First-principles data

According to rev-vdW-DF2, Sc4Se3Te3 (R-3m, No. 166) has a unit cell volume (hexagonal axes) of 798.9 Å³ and a number of atoms in the cell of 30.

According to r²SCAN, TlSr2GdTe4 (I4/mmm) has a unit cell volume of 580.0 Å³ and a number of atoms in the cell of 16.